{"compound": "Mn2 Pd1 Zn9", "space_group": "C2/m", "method": "r²SCAN", "ΔE_hull [meV atom⁻¹]": 49, "E_coh [eV atom⁻¹]": 2.13, "total density of states (TDOS) at EF [per eV per atom]": 0.37, "unenhanced Sommerfeld coefficient γ [mJ/(mol K²)]": 10.6, "volumetric mass density [g/cm³]": 7.93}
{"compound": "Ge1 Si1", "space_group": "P-3m1", "method": "r²SCAN", "third-law entropy at 298.15 K [J/(mol K)]": 49.64}
{"compound": "Ca6 Li1 Ni2", "space_group": "Immm", "method": "PBEsol+DMFT at 600 K with a fixed double counting", "magnetic-ion character at the poorer band edge in DMFT, set to 0 if gapless or if a wide band determines the gap [%]": 0.00, "electronic heat capacity coefficient by DMFT [mJ/(mol K²)]": 15.84}
{"compound": "Ca2 Ge1 Ir4 Si3", "space_group": "P-4m2", "method": "r²SCAN", "ΔE_hull [meV atom⁻¹]": 53, "E_coh [eV atom⁻¹]": 5.96, "total density of states (TDOS) at EF [per eV per atom]": 0.43, "unenhanced Sommerfeld coefficient γ [mJ/(mol K²)]": 10.1, "volumetric mass density [g/cm³]": 9.83, "formation energy with SOC [eV atom⁻¹]": -0.887}